Simulation summary

r2SCAN+U run on TlAg₂UCl₈ (P-1) finished: electron effective mass m* = 19.00 m₀
r²SCAN run on K4HF3 (Pm-3m) finished: electron effective mass m* = 0.96 m₀
r2SCAN+D3(BJ) run on C9H5N (P-1) (remark: doubtful) finished: electron effective mass m* = 2.09 m₀
mTASK run on TlBiCl6 (P312) (remark: doubtful) finished: electron effective mass m* = 1.82 m₀
HSE06 run on monoclinic Ga2S3 (Cc), +3.6% biaxial strain in the (001) plane, other dimensions held finished: electron effective mass m* = 0.30 m₀
WC run on CsH2I (Pmmn) finished: electron effective mass m* = 1.09 m₀
r²SCAN run on ordered Ba₃.₅Ca₀.₅IrO₆ (R32) finished: electron effective mass m* = 5.20 m₀
PBEsol run on MgLi₂SnS₄ (I-42m) finished: electron effective mass m* = 0.32 m₀
PBEsol run on Ca₂Si₃O₈ (C2/m) finished: electron effective mass m* = 0.48 m₀
BLYP run on ZnSc₂O₄ spinel finished: electron effective mass m* = 0.42 m₀
r²SCAN run on Sr2PtZrO6 (Fm-3m) finished: electron effective mass m* = 0.45 m₀
r2SCAN, without spin-orbit coupling, over all directions run on B-type lutetium sesquioxide finished: electron effective mass m* = 0.99 m₀